{"compound": "MgBe2P2", "space_group": "P-3m1", "system": "at 600 K", "method": "DFT-r2SCAN", "third-order anharmonic force in classically sampled thermal configurations as a percent of the harmonic force": 28, "Γ_4ph as a percentage of Γ_total for heat-carrying phonons": 20, "tunnelling contribution as a percentage of thermal conductivity": 5}
{"compound": "monoclinic Y2O3", "space_group": "C2/m", "system": "at 300 K", "method": "DFT-r2SCAN", "third-order anharmonic force in classically sampled thermal configurations as a percent of the harmonic force": 14, "Γ_4ph as a percentage of Γ_total for heat-carrying phonons": 11, "tunnelling contribution as a percentage of thermal conductivity": 13}
{"compound": "AlCr4CuSe8", "space_group": "F-43m, #216", "system": "at T = 300 K", "method": "DFT-r2SCAN", "third-order anharmonic force in classically sampled thermal configurations as a percent of the harmonic force": 17, "Γ_4ph as a percentage of Γ_total for heat-carrying phonons": 5, "tunnelling contribution as a percentage of thermal conductivity": 2}
{"compound": "defect chalcopyrite Al2HgS4", "system": "at T = 300 K", "method": "DFT-r2SCAN", "third-order anharmonic force in classically sampled thermal configurations as a percent of the harmonic force": 19, "Γ_4ph as a percentage of Γ_total for heat-carrying phonons": 16, "tunnelling contribution as a percentage of thermal conductivity": 4}
{"compound": "defect chalcopyrite CdIn2Te4", "system": "at T = 600 K", "method": "r2SCAN+rVV10", "third-order anharmonic force in classically sampled thermal configurations as a percent of the harmonic force": 29, "Γ_4ph as a percentage of Γ_total for heat-carrying phonons": 22, "tunnelling contribution as a percentage of thermal conductivity": 6}
{"compound": "double perovskite EuO6RuSr2", "system": "at T = 600 K", "method": "DFT-r2SCAN", "third-order anharmonic force in classically sampled thermal configurations as a percent of the harmonic force": 22, "Γ_4ph as a percentage of Γ_total for heat-carrying phonons": 13, "tunnelling contribution as a percentage of thermal conductivity": 30}
{"compound": "FNdO", "space_group": "Pnma, #62", "system": "at T = 300 K", "method": "DFT-r2SCAN", "third-order anharmonic force in classically sampled thermal configurations as a percent of the harmonic force": 14, "Γ_4ph as a percentage of Γ_total for heat-carrying phonons": 21, "tunnelling contribution as a percentage of thermal conductivity": 16}
{"compound": "CaTaAsO6", "space_group": "P-31c", "system": "at 300 K", "method": "DFT-r2SCAN", "third-order anharmonic force in classically sampled thermal configurations as a percent of the harmonic force": 13, "Γ_4ph as a percentage of Γ_total for heat-carrying phonons": 5, "tunnelling contribution as a percentage of thermal conductivity": 5}